First-principles data

| Compound | Symmetry | System | Theory | (0/−) acceptor level above the valence band [eV] | (0/−) acceptor level below the conduction band [eV] |
|---|---|---|---|---|---|
| scandium(III) selenide | C2/m | Se-site As, Wyckoff 8j, x = 0.25, y = 0.34, z = 0.76 | DD-RSH-CAM | 0.59 | 1.05 |